First-principles data

Calculations on an orthorhombic YF3(010)/cubic NbN(100) stack with r2SCAN+rVV10 (remark: an idealized interface; this method failed its lab check) yield an ion-clamped inverse interfacial capacitance C_i⁻¹ of 0.6 m²/F and an EOT adder in the frozen-ion approximation of 0.2 Å.